| formula | symmetry | theory | electron effective mass along a [m₀] | m_e* along b [m₀] |
|---|---|---|---|---|
| monoclinic C₁₃H₁₀CuN₂O₄ | #4 | r2SCAN+rVV10 | 4.1 | 35 |